First-principles data

crystal; space group; method; remark; result
Pd4ZrHf2As4; Pm; r²SCAN; -; "E above hull 1 meV atom⁻¹; crystal binding energy relative to isolated atoms 5.08 eV atom⁻¹; density of states at the Fermi level 0.09 per eV per atom; bare Sommerfeld coefficient 2.3 mJ/(mol K²); theoretical density 9.83 g/cm³; energy of formation including the spin-orbit interaction -0.871 eV atom⁻¹"
melt-quenched amorphous Ti25.3Hf6.5Ba2.4O65.9; -; r2SCAN+rVV10; a learned potential made the glass; "phonon entropy at 300 K 2.21 k_B per atom; zero-point energy 72.2 meV atom⁻¹"
PtRhW; I4mm; PBEsol+DMFT; -; γel 5.991 mJ/(mol K²)
Ni4Co15V; P4/mmm; r²SCAN; -; "E above hull 50 meV atom⁻¹; crystal binding energy relative to isolated atoms 4.71 eV atom⁻¹; density of states at the Fermi level 0.85 per eV per atom; bare Sommerfeld coefficient 40.0 mJ/(mol K²); theoretical density 9.01 g/cm³"
Zr6CON; P42nm; r²SCAN; -; "E above hull 31 meV atom⁻¹; crystal binding energy relative to isolated atoms 6.85 eV atom⁻¹; density of states at the Fermi level 0.47 per eV per atom; bare Sommerfeld coefficient 9.90 mJ/(mol K²); theoretical density 6.63 g/cm³"
InCr(BF4)F2; P1; r2SCAN+U; -; "heat capacity Cv at 50 K 64.8 J/(mol K); heat capacity Cv at 100 K 104.4 J/(mol K); heat capacity Cv at 200 K 148.5 J/(mol K); heat capacity Cv at 298 K 173.7 J/(mol K); heat capacity Cv at 600 K 205.2 J/(mol K); heat capacity Cv at 1000 K 216.9 J/(mol K)"
Ru2YGe2; I4/mmm; PBEsol+DMFT; -; γel 5.795 mJ/(mol K²)
Zn2Ti2C; R-3m; PBEsol+DMFT; -; γel 5.200 mJ/(mol K²)